Computed values

According to r2SCAN, strontium closo-dodecaborate (P31c) has a max. e31,f (clamped film) of 0.20 C/m² and a largest energy harvesting figure of merit e31,f²/ε of 0.91 GPa.